First-principles data

Compound	Space group	Method	Remark	Result	experiment
Ba3ScHf2O9	P-3m1, #164	r2SCAN meta-GGA	-	E above hull 32 meV/atom; E_coh 6.68 eV atom⁻¹; total DOS at the Fermi energy 0.37 per eV per atom; bare linear specific-heat coefficient γb 13.2 mJ/(mol K²); crystal density 7.25 g/cm^3; formation energy with SOC -3.452 eV atom⁻¹	-
Zr2RhPt3Si4	P-4m2	r2SCAN meta-GGA	-	E above hull 49 meV/atom; E_coh 6.28 eV atom⁻¹; total DOS at the Fermi energy 0.23 per eV per atom; bare linear specific-heat coefficient γb 5.4 mJ/(mol K²); crystal density 10.26 g/cm^3; formation energy with SOC -1.022 eV atom⁻¹	-
Mg2Al3	R-3m, #166	r2SCAN meta-GGA	-	E above hull 68 meV/atom; E_coh 2.78 eV atom⁻¹; total DOS at the Fermi energy 0.35 per eV per atom; bare linear specific-heat coefficient γb 4.10 mJ/(mol K²); crystal density 2.34 g/cm^3	Mg2Al3 (β, Fd-3m): density 2.3 g/cm³ (298 K); Mg2Al3 (β', R3m): Sommerfeld coefficient 6.6 mJ/(mol K²) (heat capacity)
CoCu6	R-3m, #166	PBEsol+DMFT	-	γ 35.357 mJ/(mol K²)	-
amorphous ZrBeTiCuNi (atomic ratio Zr:Be:Ti:Cu:Ni = 41:23:14:12:10)	-	r2SCAN meta-GGA	a learned potential made the glass	D(EF) 0.82 per eV per atom; bare band specific-heat coefficient γb 2.3 ×10⁻⁴ k_B/K per atom	-
CaY	P4/nmm, #129	r2SCAN meta-GGA	-	E above hull 68 meV/atom; E_coh 3.03 eV atom⁻¹; total DOS at the Fermi energy 0.94 per eV per atom; bare linear specific-heat coefficient γb 4.44 mJ/(mol K²); crystal density 2.82 g/cm^3	-
NiRu3Al4	Im-3m, #229	r²SCAN, harmonic	-	ratio of upper to lower edge energy of the lowest-energy phonon gap with the r2SCAN meta-GGA (taken as 1 if gapless) 1; zero-point vibrational energy (ZPVE) from the r2SCAN meta-GGA 46.1 meV/atom; harmonic vibrational entropy at 298 K from r2SCAN 191.2 J/(mol K)	-
MgPd8	I4/mmm	PBEsol+DMFT at 600 K with a fixed double counting	-	smaller of the magnetic-ion shares of the valence and conduction band edge states in DMFT, taken as 0 when no gap exists or a wide band sets it 0.00 %; electronic heat capacity coefficient by DMFT 27.45 mJ/(mol K²)	-
Ba2AlSnTe5	Cmc2_1, #36	r²SCAN+rVV10	-	E above hull 36 meV/atom; E_coh 3.84 eV atom⁻¹; total DOS at the Fermi energy 0.35 per eV per atom; bare linear specific-heat coefficient γb 7.38 mJ/(mol K²); crystal density 5.54 g/cm^3; formation energy with SOC -1.149 eV atom⁻¹	-
BaAgVTe3	P2_1/m, #11	r²SCAN+rVV10	-	E above hull 51 meV/atom; E_coh 3.90 eV atom⁻¹; total DOS at the Fermi energy 0.34 per eV per atom; bare linear specific-heat coefficient γb 4.74 mJ/(mol K²); crystal density 6.49 g/cm^3; formation energy with SOC -0.922 eV atom⁻¹	-
Sr5SnTe6	C2/m, #12	r²SCAN+rVV10	-	CV at 50 K 170 J/(mol K); CV at 100 K 254 J/(mol K); CV at 200 K 287 J/(mol K); CV at 298 K 294 J/(mol K); CV at 600 K 298 J/(mol K); CV at 1000 K 299 J/(mol K)	-
triiron aluminide (Fe3Al)	P4/mmm, #123	r2SCAN meta-GGA	-	E above hull 49 meV/atom; E_coh 4.54 eV atom⁻¹; total DOS at the Fermi energy 0.46 per eV per atom; bare linear specific-heat coefficient γb 4.32 mJ/(mol K²); crystal density 6.61 g/cm^3	Fe3Al (DO3, Fm-3m): density 6.72 g/cm³ (listed for Cr-containing Fe3Al (about 5% Cr, minor Mo, Nb, Zr, B))